| crystal | symmetry | case | theory | remark | result |
|---|---|---|---|---|---|
| orthorhombic CsPbBr3 | Pnma | (010) surface, ending in half a plane of Pb over Br, from the bulk band edges | HSE06 | - | surface electron affinity 2.62 eV |
| CsNdS2 | R-3m | (11-20) surface, 4.2 Å film | r2SCAN+SOC | - | surface ionization energy 4.81 eV |
| Ti6NbMo2 | P-3m1 | - | r²SCAN | - | nearest neighbours (Ti–Mo) 2.45 Å; nearest neighbours (Ti–Nb) 2.56 Å |
| Li3AgSc4Se8 | P-3m1 | on the lattice of Li3AgLu4Se8 | PET-OMAD-S (machine-learned potential) | - | bulk modulus 38 GPa |
| ZnCo3F8 | C222 | - | r2SCAN+U | - | electron density of states mass 2.3 m_e; effective density of conduction states at 300 K 9e+19 per cm³; distance to the next conduction band of its spin 0.07 eV; distance to the conduction bottom of the other spin 0.05 eV; hole density of states mass 21 m_e; effective density of valence states at 300 K 2.4e+21 per cm³ |
| La6SnGe | P4/mmm | - | r²SCAN | - | unscreened plasma energy of free electrons 4.14 eV; least unscreened plasma energy over polarisations 4.06 eV; lowest plasmon 10.24 eV; plasmonic quality −ε1/ε2 at 633 nm 0.26; sunlight absorbed by an opaque piece 36 %; daylight through a 10 nm film 24 % |
| Zr9C | Cmmm | - | r²SCAN | - | volume 21.5 Å³/atom |
| Mn2C | I4/mcm | - | mBEEF | - | calculated band gap 0.00 eV |
| Cu2FeSc3O7 | R3m | - | r2SCAN+U | - | volume 12.2 Å³/atom |
| GeP2 | Pbam | at a temperature of 300 K | r2SCAN+rVV10 | - | median free path (heat carriers) 87 nm; median speed (heat carriers) 2.5 km/s; median lifetime (heat carriers) 29 ps |
| Ag2SiSe3 | P2_1/c | conduction electrons | r2SCAN+SOC | - | Seebeck coefficient at 900 K (doping 1e+18 per cm³) -423 μV/K; Seebeck coefficient at 900 K (doping 1e+19 per cm³) -234 μV/K; Seebeck coefficient at 900 K (doping 1e+20 per cm³) -97 μV/K |
| Zr0.7Ti0.3O2/GaN | - | - | r2SCAN with hybrid band edges | a learned potential made the glass | hole barrier 0.765 eV |
| Bi6Ti3TeO18 | P1 | - | r²SCAN | - | elastic constant (C45) 1.5 GPa; elastic constant (C46) 3.6 GPa; elastic constant (C56) 3.5 GPa |
| KRbInCuCl6 | F-43m | 1/1 superlattice | MACE-MPA-0 (machine-learned potential) | - | highest zone-centre vibration of the computed cell 259.0 cm⁻¹ |
| Ca6Al3Si8N18 | P1 | - | HSE06 | - | calculated band gap 1.54 eV |
| PrCuAl | P-62m | - | r²SCAN | - | mean Bader charge (Pr) 1.30 e; mean Bader charge (Cu) -1.40 e; mean Bader charge (Al) 0.10 e |
| ordered GeS0.2Se0.2Te0.6 | Cm | under biaxial strain of +2% in the (001) plane, other dimensions fixed | PET-OMAD-S (machine-learned potential) | - | lowest optical phonon at the zone centre (negative if imaginary) 37.51 cm⁻¹ |
| ordered In0.5Ga0.5AlS3 | C2/c | - | r²SCAN | - | elastic constant (C46) 3.8 GPa |
| Hf2ON2 | P1 | - | r²SCAN | - | hole mass (along [101]) 1.3 m_e; hole mass (at 4° from [110]) 1.6 m_e; hole mass (at 4° from [011]) 6.1 m_e |
| BaAu6Zn12 | R-3m | - | r²SCAN | - | plasma frequency 4.65 eV; rms Fermi velocity 7.47 ×10⁵ m/s; resistivity times mean free path 18.0 ×10⁻¹⁶ Ω m²; lowest plasma frequency 4.52 eV; highest plasma frequency 4.71 eV; resistivity times mean free path along best axis 17.6 ×10⁻¹⁶ Ω m² |
| NdCr2Si2 | I4/mmm | - | r²SCAN | - | permittivity at 633 nm (ε1) 16; permittivity at 633 nm (ε2) 22 |
| Tl2MgHgI6 | R3 | - | r2SCAN+rVV10 | - | formation energy -0.68 eV/atom |
| La3SiN4F | Pnma | (100) surface, ending in NF over 2 La | r²SCAN | - | calculated gap at face 2.20 eV |
| ordered TiFeRuGa0.5Al0.5 | P-4m2 | - | r²SCAN | - | field gradient Vzz (Fe) -5.54 ×10²¹ V/m²; field gradient's asymmetry (Fe) 0.90; field gradient Vzz (Ru) 0.82 ×10²¹ V/m²; field gradient's asymmetry (Ru) 0.15; quadrupole coupling size (Ru) 9.07 MHz; highest NQR line (Ru) 2.71 MHz |